First-principles data

Task: estimate the DFT (PBEsol) result for TiMoIr3Co3 (P-4m2, tetragonal).
Answer: unit cell volume 101.9 Å³ and number of atoms in the cell 8

Q: What does DFT (PBEsol) give for Pt4Pd2GeSi2 (Immm, orthorhombic)?
A: The unit cell volume (18 atoms) is 280.8 Å³ and the volume per atom is 15.60 Å³.

Q: What does DFT (r2SCAN) give for Na4Pt3 (P6/mmm, hexagonal)?
A: The unit cell volume (Z = 1) is 134.0 Å³ and the volume per atom is 19.15 Å³.

Q: What does DFT (PBEsol) give for CoCu2In3 (C2/m)?
A: The unit cell volume is 187.7 Å³ and the number of atoms in the cell is 12.

Task: estimate the DFT (LDA) result for Ru3Al (Fm-3m).
Answer: unit cell volume 213.2 Å³, number of formula units Z 4 and volume per atom 13.33 Å³

Q: What does DFT (r2SCAN) give for Co2MnGe (P4/mmm, tetragonal)?
A: The unit cell volume (Z = 1) is 46.36 Å³.

Q: What does DFT (r2SCAN) give for CoCu7 (Fm-3m, cubic) (remark: not the ground state; doubtful)?
A: The unit cell volume is 368.3 Å³, the number of atoms in the cell is 32 and the volume per atom is 11.51 Å³.

Task: estimate the DFT (r2SCAN) result for SrPd4As2 (P42/mnm).
Answer: unit cell volume (Z = 2) 251.0 Å³